First-principles data

| Crystal | Symmetry | Method | Remark | Result |
|---|---|---|---|---|
| intermetallic LaCoAl4 | Pmma | r²SCAN with spin–orbit coupling | The undoped crystal's own electrons and holes change the coefficient by 10 μV/K or more up to 10²⁰ per cm³ at 300 K, up to 10²¹ at 600 K and up to 10²¹ at 900 K, and the second set's often at heavier doping and lower temperature too. Those values, of which some even have their sign reversed, hang on the overlap, and on giving electrons and holes the same relaxation time. HSE06 gives these bands no gap | electrical conductivity per relaxation time σ/τ of the undoped material at 300 K 59 ×10¹⁸ per Ω m s; electrical conductivity per relaxation time σ/τ of the undoped material at 600 K 67 ×10¹⁸ per Ω m s; electrical conductivity per relaxation time σ/τ of the undoped material at 900 K 75 ×10¹⁸ per Ω m s |
| Fr2AgGaF6 | Fm-3m | r2SCAN | - | E_f -2.65 eV per atom |
| calcium copper vanadium oxide CaCuV2O7 | P2/c | r2SCAN | - | K0 81 GPa |
| intermetallic Mo3Ga8 | C2/m | r2SCAN | - | Mo 4d partial density of states at the Fermi level per eV per Mo atom 0.17; Ga 4s partial density of states at the Fermi level per eV per Ga atom 0.001; Ga 4p partial density of states at the Fermi level per eV per Ga atom 0.009 |